DFT results

## double perovskite MoCoBa2O6, for T = 600 K
r2SCAN+U results
κph: 2.9 W/(m·K)
lattice thermal conductivity without isotope scattering: 2.9 W/(m·K)
lattice contribution to the thermal conductivity with 100 nm grains: 2.4 W/(m·K)
phonon thermal diffusivity Dph: 1.0 mm²/s
volumetric heat capacity at constant volume: 2.94 MJ/(m³ K)
heat-capacity-weighted phonon–phonon linewidth in per cent of frequency: 4.2

## UFeBa3S6 (space group R-3c), for T = 600 K
r2SCAN+rVV10 results
κph: 0.86 W/(m·K)
lattice thermal conductivity without isotope scattering: 0.86 W/(m·K)
lattice contribution to the thermal conductivity with 100 nm grains: 0.72 W/(m·K)
phonon thermal diffusivity Dph: 0.54 mm²/s
volumetric heat capacity at constant volume: 1.60 MJ/(m³ K)
heat-capacity-weighted phonon–phonon linewidth in per cent of frequency: 7.6

## Sr2VS4 (space group Pnn2), at 300 K
r2SCAN+rVV10 results
κph: 0.69 W/(m·K)
lattice thermal conductivity without isotope scattering: 0.69 W/(m·K)
lattice contribution to the thermal conductivity with 100 nm grains: 0.59 W/(m·K)
phonon thermal diffusivity Dph: 0.46 mm²/s
volumetric heat capacity at constant volume: 1.49 MJ/(m³ K)
heat-capacity-weighted phonon–phonon linewidth in per cent of frequency: 3.9

## GaGdGe2O7 (space group P21/c), for T = 600 K
r2SCAN results
κL along a: 2.2 W/(m·K)
κL,b: 2.9 W/(m·K)
phonon thermal conductivity parallel to c: 2.3 W/(m·K)

## αII-VO5P, for T = 600 K
r2SCAN+rVV10 results
κph: 5.0 W/(m·K)
lattice thermal conductivity without isotope scattering: 5.0 W/(m·K)
lattice contribution to the thermal conductivity with 100 nm grains: 4.0 W/(m·K)
phonon thermal diffusivity Dph: 1.5 mm²/s
volumetric heat capacity at constant volume: 3.25 MJ/(m³ K)
heat-capacity-weighted phonon–phonon linewidth in per cent of frequency: 3.0

## Y3GdO6 (space group C2), for T = 300 K
r2SCAN results
κph: 9.8 W/(m·K)
lattice thermal conductivity without isotope scattering: 9.9 W/(m·K)
lattice contribution to the thermal conductivity with 100 nm grains: 4.6 W/(m·K)
phonon thermal diffusivity Dph: 4.4 mm²/s
volumetric heat capacity at constant volume: 2.23 MJ/(m³ K)
heat-capacity-weighted phonon–phonon linewidth in per cent of frequency: 1.4

## SrTaAsO6 (space group P312), at 300 K
r2SCAN results
κL along a: 6.2 W/(m·K)
κL,b: 6.2 W/(m·K)
phonon thermal conductivity parallel to c: 3.2 W/(m·K)

## RuGd3O7 (space group Cmc21), for T = 300 K
r2SCAN results
κL along a: 1.9 W/(m·K)
κL,b: 1.5 W/(m·K)
phonon thermal conductivity parallel to c: 3.2 W/(m·K)

## wurtsalt ZrZnN2, for T = 600 K
r2SCAN results
κL along a: 4.0 W/(m·K)
κL,b: 4.0 W/(m·K)
phonon thermal conductivity parallel to c: 3.4 W/(m·K)

## Ta2Sb2S7 (space group Imm2), for T = 300 K
r2SCAN+rVV10 results
κL along a: 6.7 W/(m·K)
κL,b: 1.9 W/(m·K)
phonon thermal conductivity parallel to c: 0.91 W/(m·K)

## BaBi3Fe3TiO12 (space group R3), at 300 K
r2SCAN+U results
κph: 1.9 W/(m·K)
lattice thermal conductivity without isotope scattering: 1.9 W/(m·K)
lattice contribution to the thermal conductivity with 100 nm grains: 1.5 W/(m·K)
phonon thermal diffusivity Dph: 0.71 mm²/s
volumetric heat capacity at constant volume: 2.66 MJ/(m³ K)
heat-capacity-weighted phonon–phonon linewidth in per cent of frequency: 4.8

## CaBa3Si2 (space group Ibam), for T = 300 K
r2SCAN results
κph: 1.1 W/(m·K)
lattice thermal conductivity without isotope scattering: 1.1 W/(m·K)
lattice contribution to the thermal conductivity with 100 nm grains: 0.89 W/(m·K)
phonon thermal diffusivity Dph: 1.1 mm²/s
volumetric heat capacity at constant volume: 1.07 MJ/(m³ K)
heat-capacity-weighted phonon–phonon linewidth in per cent of frequency: 2.5

## Ba2MgBi2 (space group Cmc21), at 300 K
r2SCAN+rVV10 results
κL along a: 2.1 W/(m·K)
κL,b: 1.1 W/(m·K)
phonon thermal conductivity parallel to c: 1.3 W/(m·K)

## LaSbO4 (space group C2/c), for T = 600 K
r2SCAN results
κph: 3.6 W/(m·K)
lattice thermal conductivity without isotope scattering: 3.6 W/(m·K)
lattice contribution to the thermal conductivity with 100 nm grains: 2.9 W/(m·K)
phonon thermal diffusivity Dph: 1.3 mm²/s
volumetric heat capacity at constant volume: 2.76 MJ/(m³ K)
heat-capacity-weighted phonon–phonon linewidth in per cent of frequency: 3.7

## 2H-WSe2, for T = 600 K
r2SCAN+rVV10 results
κL along a: 28 W/(m·K)
κL,b: 28 W/(m·K)
phonon thermal conductivity parallel to c: 1.1 W/(m·K)

## BaGeAs2O8 (space group C2/m), for T = 300 K
r2SCAN results
κL along a: 2.2 W/(m·K)
κL,b: 3.7 W/(m·K)
phonon thermal conductivity parallel to c: 1.8 W/(m·K)